First-principles data

- CrUO6 (chromium uranium oxide) in C2: r²SCAN+U magnetic moment per atom 0.00 μB/atom